DFT results

orthorhombic ordered Si₀.₅Ge₀.₅Cl₂ (Pmn2₁)
functional: PET-MAD-S 1.6+D3(BJ) (machine-learned potential)
cell volume: 340.5 Å³
number of atoms in the cell: 12
volume per atom: 28.38 Å³

orthorhombic ordered Hg₀.₂₅Zn₀.₇₅Te (Pmn2₁)
functional: r²SCAN
unit-cell volume: 482.1 Å³
number of atoms in the cell: 16
volume per atom: 30.13 Å³

ScNbAl4 (F-43m)
functional: PET-OMat-S (machine-learned potential)
cell volume: 406.9 Å³
number of formula units Z: 4
volume per atom: 16.95 Å³

orthorhombic potassium aurate (KAuO₂) (Pmmm)
functional: r²SCAN
conventional cell volume (Z = 1): 63.48 Å³